{"formula": "Bi2MgInO6", "sg": "R3", "xc": "r2SCAN meta-GGA", "Nv at 300 K [per cm³]": 7.8e+20, "ΔE to next VB (same spin) [eV]": 0.08, "energy separation between the spin-up and spin-down valence-band maxima [eV]": 0.01}
{"formula": "ScPuCl5", "sg": "C2/c", "xc": "r2SCAN+rVV10", "Nv at 300 K [per cm³]": 3.4e+20, "ΔE to next VB (same spin) [eV]": 0.14}
{"formula": "monoclinic CaLaCrWO₆", "sg": "Pc", "xc": "r2SCAN+U", "Nv at 300 K [per cm³]": 2e+20, "ΔE to next VB (same spin) [eV]": 0.00, "energy separation between the spin-up and spin-down valence-band maxima [eV]": 1.35}
{"formula": "monoclinic Ba₃InAl₂O₈", "sg": "C2/m", "xc": "r2SCAN meta-GGA", "Nv at 300 K [per cm³]": 2.7e+20, "ΔE to next VB (same spin) [eV]": 0.00, "energy separation between the spin-up and spin-down valence-band maxima [eV]": 0.03}
{"formula": "triclinic Ac₂UNpO₈", "sg": "P1̄", "xc": "r2SCAN meta-GGA", "Nv at 300 K [per cm³]": 1.3e+21, "ΔE to next VB (same spin) [eV]": 0.47, "energy separation between the spin-up and spin-down valence-band maxima [eV]": 1.84}
{"formula": "monoclinic RaAm(PO₄)₂", "sg": "C2/c", "xc": "r2SCAN meta-GGA", "Nv at 300 K [per cm³]": 6.9e+20, "ΔE to next VB (same spin) [eV]": 0.00, "energy separation between the spin-up and spin-down valence-band maxima [eV]": 0.46}
{"formula": "Rb3Sc2UTe6", "sg": "C2/m", "xc": "r2SCAN+rVV10", "Nv at 300 K [per cm³]": 2.2e+20, "ΔE to next VB (same spin) [eV]": 0.00, "energy separation between the spin-up and spin-down valence-band maxima [eV]": 1.14}
{"formula": "Er3CrS6", "sg": "Pnnm", "xc": "r2SCAN meta-GGA", "Nv at 300 K [per cm³]": 1.5e+19, "ΔE to next VB (same spin) [eV]": 0.00, "energy separation between the spin-up and spin-down valence-band maxima [eV]": 0.02}
{"formula": "Gd7YO12", "sg": "I212121", "xc": "r2SCAN meta-GGA", "Nv at 300 K [per cm³]": 2.6e+20, "ΔE to next VB (same spin) [eV]": 0.00, "energy separation between the spin-up and spin-down valence-band maxima [eV]": 0.11}
{"formula": "rhombohedral Rb₄La₃UTe₈", "sg": "R3̄m", "xc": "r2SCAN+rVV10", "Nv at 300 K [per cm³]": 4.9e+20, "ΔE to next VB (same spin) [eV]": 0.00, "energy separation between the spin-up and spin-down valence-band maxima [eV]": 1.37}
{"formula": "Ba2MgPuS5", "sg": "Cmc21", "xc": "r2SCAN+rVV10", "Nv at 300 K [per cm³]": 6.3e+19, "ΔE to next VB (same spin) [eV]": 0.00, "energy separation between the spin-up and spin-down valence-band maxima [eV]": 0.36}
{"formula": "monoclinic SrLaMnRuO₆", "sg": "Pc", "xc": "r2SCAN+U", "Nv at 300 K [per cm³]": 4.8e+19, "ΔE to next VB (same spin) [eV]": 0.00, "energy separation between the spin-up and spin-down valence-band maxima [eV]": 0.86}
{"formula": "CrPTe", "sg": "P213", "xc": "r2SCAN meta-GGA", "Nv at 300 K [per cm³]": 3.4e+19, "ΔE to next VB (same spin) [eV]": 0.26, "energy separation between the spin-up and spin-down valence-band maxima [eV]": 0.26}